Calculated properties

Formula  Space group  Case  Theory  Result
EuAsO2I  P2_1/m  -  r2SCAN  volume magnetization μ_0M 0.73 T
schafarzikite-type MgSb2O4  -  for T = 300 K  r2SCAN  phonon thermal conductivity 4.6 W m-1 K-1; isotope-pure lattice thermal conductivity (LTC) 4.7 W m-1 K-1; lattice thermal conductivity at a crystallite size of 100 nm 3.2 W m-1 K-1; lattice thermal diffusivity 2.2 mm²/s; volumetric specific heat at constant volume 2.10 MJ/(m³ K); heat-capacity-weighted relative anharmonic linewidth (% of phonon frequency) 1.7